1. Co(0001)/brookite-structured TiO2(110): r²SCAN+rVV10 film–substrate separation 1.54 angstrom
2. NiAl(110)/tetragonal zirconia-structured ZrO2(001): r²SCAN+rVV10 film–substrate separation 2.00 angstrom
3. Pd(001)/LaGaO3(120): r²SCAN+rVV10 film–substrate separation 1.61 angstrom
4. La(001)/YOF(0001): r²SCAN+rVV10 film–substrate separation 2.39 angstrom
5. Ru(0001) on NaTaO3(120) (orthorhombic perovskite structure): r²SCAN+rVV10 film–substrate separation 1.50 angstrom
6. Al3Sc(111) on TaN-ended Ta2N(10−11) (ε-Fe2N structure): r²SCAN+rVV10 film–substrate separation 1.60 angstrom
7. CuAu(101)/SnO2(101): r²SCAN+rVV10 film–substrate separation 1.71 angstrom
8. Ni(001)/LiGaO2(010): r²SCAN+rVV10 film–substrate separation 1.69 angstrom
9. RuAl(110)/YF3(111): r²SCAN+rVV10 film–substrate separation 1.93 angstrom
10. Ni(111)/C54-structured TiSi2(001): r²SCAN+rVV10 film–substrate separation 1.92 angstrom
11. Cu(111)/KBr(110): r²SCAN+rVV10 film–substrate separation 2.76 angstrom
12. CuPd(110)/NaTaO3(010): r²SCAN+rVV10 film–substrate separation 2.08 angstrom
13. CoAl(110)/LaScO3(100): r²SCAN+rVV10 film–substrate separation 2.05 angstrom
14. Ir(001)/BeAl2O4(100): r²SCAN+rVV10 film–substrate separation 1.82 angstrom
15. Pb(111) on Ti-ended PbTiO3(100) (tetragonal perovskite structure): r²SCAN+rVV10 film–substrate separation 2.77 angstrom
16. Cu3Au(111) on LaAlO3(11−20) (rhombohedral perovskite structure): r²SCAN+rVV10 film–substrate separation 1.99 angstrom